With r2SCAN+U, we obtain for monoclinic SrCo$_{4}$O$_{8}$ (C2/m, No. 12) (temperature: 300 K) a median velocity of phonons carrying heat along the worst-conducting direction of 3.2 km s⁻¹ and a τ$_{median}$ of heat carriers along the axis of smallest κ of 25 ps.
With r2SCAN+rVV10, we obtain for rhombohedral ScH$_{2}$Br (R$\bar{3}$m, No. 166) (temperature: 300 K) a median speed of heat-carrying phonons along the highest-κ direction of 2.4 km s⁻¹ and a median τ of heat-carrying phonons along the κ$_{max}$ direction of 6.0 ps.